Simulation summary

| Crystal | Symmetry | Case | Theory | Result |
|---|---|---|---|---|
| GaSb | - | sheet, two layers, parallel, Sb over Sb | r2SCAN meta-GGA | electronic DOS in a window of about ±0.2 eV centered on the Fermi energy 0.389 states/eV per atom |
| Na2NbWO5N | Pc | - | r2SCAN, of the electrons alone, at long wavelengths | refractive index n 2.328; optical anisotropy Δn 0.050 |
| NiMnTeO6 | P4_2nm | - | r2SCAN+U | calculated electronic band gap 0.81 eV |
| RbCN | R3m | - | DFT (PBEsol) | magnetic moment 0.00 μB/atom |